DFT results

Calculations on Rb2PuO5 in P4/mmm with r2SCAN meta-GGA yield a Pu 6d partial density of states at the Fermi level per eV per Pu atom of 0.013, a Pu 5f partial density of states at the Fermi level per eV per Pu atom of 0.50 and an O 2p partial density of states at the Fermi level per eV per O atom of 0.49.

With r2SCAN meta-GGA, we obtain for tetragonal MnPd7Sb2 in I4/mmm a Mn 3d partial density of states at the Fermi level per eV per Mn atom of 0.19, a Pd 4d partial density of states at the Fermi level per eV per Pd atom of 0.18, a Sb 5s partial density of states at the Fermi level per eV per Sb atom of 0.047 and a Sb 5p partial density of states at the Fermi level per eV per Sb atom of 0.43.